Calculated properties

At the HSE06 hybrid DFT level, BeCd4S5 (I-4, tetragonal) (+2.25% (001) biaxial strain) shows an a-axis lattice constant of 9.136 Å, a c-axis length of 5.526 Å, a density of 4.457 g/cm3, a nearest-neighbor distance averaged over all atoms of 2.346 Å, a shortest Be–neighbor distance in the first coordination shell of 2.150 Å and a d_max from Be to its first coordination shell of 2.150 Å.